Formula & Space group & System & Method & avg. E_bind per interstitial O atom [eV] & Volumetric swelling on oxygen uptake [%] \\
\hline
V₂AlC MAX phase & P6₃/mmc & element: O & r²SCAN & 4.40 & 25.9 \\